Simulation summary

BaScO3 (Pm-3m, #221) was studied in r²SCAN+rVV10, where its enthalpy of formation equals -3.1 eV atom⁻¹.